Computed values

Within DFT-r2SCAN, Eu₅O₁₀Se₂Cl₃ (No. 12) is found to have a mean atomic volume of 16.9 A^3/atom. CsKS (No. 194) was studied in DFT (LDA), where its mean atomic volume equals 30.9 A^3/atom. In₅Fe₂Hf₄ (No. 55) was studied in DFT-r2SCAN, where its mean atomic volume equals 19.8 A^3/atom. ZnGa3 (I4/mmm) was studied in SevenNet-0 (machine-learned potential), where its mean atomic volume equals 18.1 A^3/atom. Within DFT-r2SCAN, ZnNaAs (No. 187) is found to have a mean atomic volume of 22.5 A^3/atom. Within DFT-PBEsol, In₂CaTe₄ (No. 97) (-4.5% biaxial strain in the (001) plane) is found to have a mean atomic volume of 30.2 A^3/atom. MgHg2SSe2 (Cm) was studied in DFT-PBEsol, where its mean atomic volume equals 26.8 A^3/atom. Sn₂GaTa₅ (No. 140) was studied in DFT-r2SCAN, where its mean atomic volume equals 18.1 A^3/atom. GaLa₂Si₂ (No. 127) was studied in optPBE-vdW, where its mean atomic volume equals 24.9 A^3/atom. Within MACE-MPA-0+D3(BJ) (machine-learned potential), AlInY₂S₆ (No. 146) is found to have a mean atomic volume of 21.8 A^3/atom. Ge6SiC (R3m) (-1% uniaxial strain along [0001]) was studied in MACE-MPA-0 (machine-learned potential), where its mean atomic volume equals 20.1 A^3/atom. Al₁₂CoMg₁₆ (No. 8) was studied in DFT-r2SCAN, where its mean atomic volume equals 19.2 A^3/atom. Sr₂STe (No. 166) was studied in DFT-r2SCAN, where its mean atomic volume equals 32.4 A^3/atom. Within DFT-r2SCAN, AuYSe₂ (No. 7) is found to have a mean atomic volume of 23.6 A^3/atom. Within PET-OMat-S (machine-learned potential), LaCsS₂ (No. 166) (+0.8% biaxial strain in the (11-20) plane) is found to have a mean atomic volume of 33.5 A^3/atom. Within DFT-HSE06, Rb₃CrNb₄P₈O₃₂ (No. 1) is found to have a mean atomic volume of 16.1 A^3/atom. Within DFT-r2SCAN, AlGa₃P₄ (No. 121) is found to have a mean atomic volume of 20.3 A^3/atom. Bi₂AuCuEu₂ (No. 156) was studied in r2SCAN+rVV10, where its mean atomic volume equals 26.3 A^3/atom. A random solid solution of Ag₃As₀.₅P₀.₅O₄ (No. 218) was studied in DFT-r2SCAN (remark: The cell didn't keep the structure that is given, since the atoms of one kind of site moved 0.28 Å together, so its values are those of a distorted form), where its mean atomic volume equals 14.1 A^3/atom. WGa8 (I4/mmm) was studied in MACE-MPA-0 (machine-learned potential), where its mean atomic volume equals 17.2 A^3/atom. Within DFT-r2SCAN, NiAuO₂ (No. 166) is found to have a mean atomic volume of 11.4 A^3/atom. RbCuZnS2 (Cmme) was studied in TM, where its mean atomic volume equals 21.9 A^3/atom. Ru4Ir4Ni (I4/mmm) was studied in DFT-PBEsol, where its mean atomic volume equals 13.4 A^3/atom. Within DFT-r2SCAN, Y5ScIr3Pd3 (Imm2) is found to have a mean atomic volume of 20.0 A^3/atom. BiSc6S4 (Cmcm) was studied in DFT-r2SCAN, where its mean atomic volume equals 19.7 A^3/atom. Sn₄Pd₃Ir (No. 6) was studied in DFT-r2SCAN, where its mean atomic volume equals 19.2 A^3/atom. Within r2SCAN+rVV10, AgLi₃Ru₂Sc₆ (No. 107) is found to have a mean atomic volume of 19.2 A^3/atom. InAg₂F₅ (No. 63) was studied in DFT-r2SCAN, where its mean atomic volume equals 17.3 A^3/atom. CaTl₃Cs₃Cl₈ (No. 166) was studied in r2SCAN+rVV10, where its mean atomic volume equals 37.6 A^3/atom. Within DFT-PBEsol, MnScAsO (No. 129) (+1% biaxial strain in the (001) plane) is found to have a mean atomic volume of 13.8 A^3/atom. Within DFT-PBEsol, Pt₂Mg (No. 189) is found to have a mean atomic volume of 15.2 A^3/atom. Within DFT-r2SCAN, Pb₆Zn₃Ca₂ (No. 63) is found to have a mean atomic volume of 26.9 A^3/atom.